Calculated properties

formula, symmetry, case, functional, remark, result
tetragonal BaSi2P2, "P4_2mc, tetragonal", 600 K, r²SCAN, -, frequency below which phonons contribute 50% of κL in 100 nm grains 47 cm⁻¹; frequency below which phonons contribute 90% of κL in 100 nm grains 191 cm⁻¹
Pt3Se4Te2, P-3m1, -, r2SCAN+rVV10, -, lowest optical phonon frequency at Γ (imaginary shown as negative) 21.81 cm⁻¹
Ag2ZnNiF6, P-1, -, r2SCAN+U, -, principal EFG component Vzz at the Ni site -0.097 ×10²¹ V/m²; electric field gradient asymmetry η at the nickel nucleus 0.97; absolute value of the nuclear quadrupole coupling constant of nickel 0.380 MHz; highest-frequency Ni NQR line 0.218 MHz
rhombohedral SrAl2Sb2O7, "R32, rhombohedral", -, r²SCAN, -, shear elastic modulus 27 GPa; modulus of elasticity 72 GPa
tetragonal Nb2MnSi2, "P4/mbm, tetragonal", -, r²SCAN, -, density of electronic states at εF 0.38 per eV per atom
tetragonal ZnBe31O32, "I-4m2, tetragonal", -, r²SCAN, -, shear elastic modulus 157 GPa; modulus of elasticity 380 GPa
bixbyite In2O3, Ia-3, Si on In's site next to a vacancy of In, HSE06, -, metastable acceptor level (0/-) above Ev 2.25 eV; metastable acceptor level (0/-) below Ec 0.35 eV; metastable double acceptor level (-/2-) above Ev 1.57 eV; metastable double acceptor level (-/2-) below Ec 1.03 eV
V5Mn4Ru, P4/mmm, 99Ru Mössbauer spectrum, r²SCAN, -, isomer shift (IS) at the Ru site relative to Ru metal 0.10 mm/s; signed quadrupole coupling constant (QCC) of Ru 0.20 mm/s; principal EFG component Vzz at the Ru site 2.54 ×10²¹ V/m²; electric field gradient asymmetry η at the ruthenium nucleus 0.00
tetragonal Ag2HgSnS4, "I-42m, tetragonal", free holes, r2SCAN + spin-orbit coupling, "The undoped crystal's own electrons and holes change the coefficient by 10 μV/K or more up to 10¹⁹ per cm³ at 600 K and up to 10²⁰ at 900 K, and the second set's often at heavier doping and lower temperature too. Those values, of which some even have their sign reversed, hang on the gap, and on giving electrons and holes the same relaxation time. r2SCAN usually makes a gap too narrow. HSE06 gives these bands a gap of 0.96 eV", "(PF/τ)_max (300 K, abs(S) ≥ 100 μV/K) 12 ×10¹⁰ W/(m K² s)"
monoclinic Ca16Zr6TiSn9N32, "C2/m, monoclinic", -, r²SCAN, -, average volume per atom 13.1 A^3/atom
Hf3AlB4, Pmmm, -, r²SCAN, -, principal EFG component Vzz at the Al site -0.48 ×10²¹ V/m²; electric field gradient asymmetry η at the aluminum nucleus 0.39; absolute value of the nuclear quadrupole coupling constant of aluminum 1.69 MHz; highest-frequency Al NQR line 0.494 MHz
monoclinic CdZn2Te3, "Cc, monoclinic", "tellurium antisite on the zinc site, crystallographic site 4a located at 0.0, 0.42, 0.0", r2SCAN+rVV10 with HSE06 band edges, -, double acceptor level (-/2-) above Ev 1.57 eV; double acceptor level (-/2-) below Ec 0.44 eV